First-principles data

r2SCAN+D3(BJ) predicts that AgNCO (#63) (under an applied pressure of 8 GPa) has a longest center-to-vertex distance in the O coordination polyhedron of 1.240 Å and a volumetric strain of -17.07 %.
r2SCAN meta-GGA predicts that Ta2O5 (tantala) (#55) (uniaxially strained by +2% along [100]) has a longest center-to-vertex distance in the O coordination polyhedron of 2.049 Å.